r²SCAN+U shifted to the HSE06 gap run on cryolite-type Na₃MnF₆ finished: photon energy hν at the 1 per micron onset of direct absorption = 5.47 eV, calculated E_onset − Eg = 1.87 eV, photon energy hν at the 10 per micron onset of direct absorption = 7.03 eV, α_dir(589 nm) = 0.00 per μm, ideal PCE at 0.5 μm absorber thickness (direct transitions only) = 0.2 %
r²SCAN shifted to the HSE06 gap run on RbV₂SbO₈ in C2/m, no. 12 finished: photon energy hν at the 1 per micron onset of direct absorption = 4.65 eV, calculated E_onset − Eg = 0.29 eV, photon energy hν at the 10 per micron onset of direct absorption = 5.11 eV, α_dir(589 nm) = 0.00 per μm, ideal PCE at 0.5 μm absorber thickness (direct transitions only) = 0.0 %